Computed values

crystal  functional  remark  static dielectric constant
amorphous Hf70Al30 oxide  r2SCAN meta-GGA  a learned potential made the glass  16.847